Computed values

compound; symmetry; method; C_v(50 K) [J/(mol K)]; C_v(100 K) [J/(mol K)]; C_v(200 K) [J/(mol K)]; C_v(298 K) [J/(mol K)]; C_v(600 K) [J/(mol K)]; C_v(1000 K) [J/(mol K)]
Pt3O4; Pm-3n; r²SCAN; 28.7; 67.9; 107.1; 130.9; 160.3; 168.7
Zn4MnS5; P3m1, trigonal; r²SCAN; 60; 129; 202; 225; 243; 247
Nb6Zn7; R-3m; r²SCAN; 70; 198; 283; 304; 320; 322
ordered Cd0.8Zn0.2Se; R3m, rhombohedral; r²SCAN+rVV10; 21.2; 36.6; 45.8; 48.0; 49.4; 49.8
painite (CaAl9ZrO15(BO3)); -; r²SCAN; 21; 108; 330; 480; 657; 711
ordered Hg0.5Zn0.5S; Pmc2_1, orthorhombic; r²SCAN; 17.2; 29.6; 42.2; 46.0; 48.8; 49.6
CuZnSnO4; Imma; r²SCAN; 19.6; 55.3; 107.8; 135.8; 163.1; 170.1
Rb2Li2SiO4; P-1, triclinic; r²SCAN; 41.4; 80.1; 134.1; 165.6; 204.3; 216.9
Ba2Mg3F10; C2/m, monoclinic; r²SCAN; 60; 153; 270; 318; 358; 369
SrCa2F6; I4/mmm; r²SCAN; 27.0; 96.3; 172.8; 198.9; 217.8; 222.3
CH3O3PSn; P2_1/c, monoclinic; r²SCAN+rVV10; 28.8; 58.5; 95.4; 119.7; 163.8; 189.9
AgAlGeSe4; I-4, tetragonal; r²SCAN+rVV10; 63.0; 111.3; 150.5; 162.4; 171.5; 173.6
(ClO2)BF4; Cc, monoclinic; r²SCAN+rVV10; 41.6; 77.6; 115.2; 138.4; 173.6; 188.8
CoCrS2; P-4m2, tetragonal; r²SCAN+rVV10; 16.8; 44.4; 76.8; 88.0; 96.8; 98.8
CaYAgSe3; P2_1/m, monoclinic; r²SCAN+rVV10; 58.2; 110.4; 138.0; 144.0; 148.2; 149.4
ordered In0.75Al0.25P; P-43m, cubic; r²SCAN; 12.2; 24.0; 38.6; 44.0; 48.4; 49.4